formula & space group & system & theory & result & measured \\
\hline
PdF2-type MgF2 & - & at 2 GPa & PET-OMat-S (machine-learned potential) & mean phonon thermal conductivity κph at a temperature of 300 K 8.920 W/m-K; average lattice thermal conductivity of the isotopically pure crystal at room temperature 9.001 W/m-K & MgF2 (P42/mnm) at ambient pressure: thermal conductivity 0.151 W/(cm K), or 15.1 W/(m K) (293 K) \\
wurtzite GaN & P63mc & - & PET-OMat-S (machine-learned potential) & mean phonon thermal conductivity κph at a temperature of 300 K 190.4 W/m-K; κL perpendicular to c at room temperature 192.6 W/m-K; lattice thermal conductivity κL along c at room temperature 186.1 W/m-K; average lattice thermal conductivity of the isotopically pure crystal at room temperature 250.9 W/m-K & thermal conductivity 2 W/(cm K) (approximate), thermal conductivity 2 W/(cm K), or 200 W/(m K) (single crystal, 1e+18 carriers per cm³, in the basal plane, 298 K, n-type, laser flash), thermal conductivity 200 W/(m K) (along c) \\